{"compound": "tetragonal PtGaCrO6", "space_group": "P42nm, tetragonal", "method": "r²SCAN", "square root of the c-axis mean-square displacement (MSD) of Pt at 298 K [angstrom]": 0.042, "u_rms,⊥c(Pt, 298 K) [angstrom]": 0.046, "square root of the c-axis mean-square displacement (MSD) of Ga at 298 K [angstrom]": 0.053, "u_rms,⊥c(Ga, 298 K) [angstrom]": 0.063, "square root of the c-axis mean-square displacement (MSD) of Cr at 298 K [angstrom]": 0.049, "u_rms,⊥c(Cr, 298 K) [angstrom]": 0.057}
{"compound": "Cs2RbF3", "space_group": "I4/mmm", "method": "r²SCAN", "square root of the c-axis mean-square displacement (MSD) of Cs at 298 K [angstrom]": 0.153, "u_rms,⊥c(Cs, 298 K) [angstrom]": 0.145, "square root of the c-axis mean-square displacement (MSD) of Rb at 298 K [angstrom]": 0.142, "u_rms,⊥c(Rb, 298 K) [angstrom]": 0.168, "square root of the c-axis mean-square displacement (MSD) of F at 298 K [angstrom]": 0.165, "u_rms,⊥c(F, 298 K) [angstrom]": 0.169}
{"compound": "VFe4AlSi2", "space_group": "R-3m", "method": "r²SCAN", "square root of the c-axis mean-square displacement (MSD) of V at 298 K [angstrom]": 0.052, "u_rms,⊥c(V, 298 K) [angstrom]": 0.051, "square root of the c-axis mean-square displacement (MSD) of Fe at 298 K [angstrom]": 0.050, "u_rms,⊥c(Fe, 298 K) [angstrom]": 0.049, "square root of the c-axis mean-square displacement (MSD) of Al at 298 K [angstrom]": 0.056, "u_rms,⊥c(Al, 298 K) [angstrom]": 0.056}
{"compound": "orthorhombic C8H8Cl2N4Zn", "space_group": "Ccce, orthorhombic", "method": "r²SCAN+rVV10", "r.m.s. amplitude of vibration of nitrogen parallel to the a axis at 298 K [angstrom]": 0.129, "b-axis RMS displacement of N at 298 K [angstrom]": 0.160, "square root of the c-axis mean-square displacement (MSD) of N at 298 K [angstrom]": 0.132, "r.m.s. amplitude of vibration of hydrogen parallel to the a axis at 298 K [angstrom]": 0.207, "b-axis RMS displacement of H at 298 K [angstrom]": 0.233, "square root of the c-axis mean-square displacement (MSD) of H at 298 K [angstrom]": 0.204}
{"compound": "SrCa4Se5", "space_group": "C2/m", "method": "r²SCAN+rVV10", "r.m.s. amplitude of vibration of selenium parallel to the a axis at 298 K [angstrom]": 0.090, "b-axis RMS displacement of Se at 298 K [angstrom]": 0.090, "square root of the c-axis mean-square displacement (MSD) of Se at 298 K [angstrom]": 0.090}
{"compound": "tetragonal Cs2MgH4", "space_group": "I4/mmm, tetragonal", "method": "r²SCAN", "square root of the c-axis mean-square displacement (MSD) of Cs at 298 K [angstrom]": 0.139, "u_rms,⊥c(Cs, 298 K) [angstrom]": 0.136, "square root of the c-axis mean-square displacement (MSD) of Mg at 298 K [angstrom]": 0.120, "u_rms,⊥c(Mg, 298 K) [angstrom]": 0.130, "square root of the c-axis mean-square displacement (MSD) of H at 298 K [angstrom]": 0.177, "u_rms,⊥c(H, 298 K) [angstrom]": 0.181}
{"compound": "monoclinic Na3SnSi3O9F", "space_group": "C2/m, monoclinic", "method": "r²SCAN", "r.m.s. amplitude of vibration of silicon parallel to the a axis at 298 K [angstrom]": 0.072, "b-axis RMS displacement of Si at 298 K [angstrom]": 0.077, "square root of the c-axis mean-square displacement (MSD) of Si at 298 K [angstrom]": 0.079, "r.m.s. amplitude of vibration of oxygen parallel to the a axis at 298 K [angstrom]": 0.101, "b-axis RMS displacement of O at 298 K [angstrom]": 0.105, "square root of the c-axis mean-square displacement (MSD) of O at 298 K [angstrom]": 0.103}
{"compound": "Cs4RuO4", "space_group": "C2/m", "method": "r²SCAN+rVV10", "r.m.s. amplitude of vibration of cesium parallel to the a axis at 298 K [angstrom]": 0.136, "b-axis RMS displacement of Cs at 298 K [angstrom]": 0.144, "square root of the c-axis mean-square displacement (MSD) of Cs at 298 K [angstrom]": 0.133, "r.m.s. amplitude of vibration of ruthenium parallel to the a axis at 298 K [angstrom]": 0.101, "b-axis RMS displacement of Ru at 298 K [angstrom]": 0.110, "square root of the c-axis mean-square displacement (MSD) of Ru at 298 K [angstrom]": 0.106}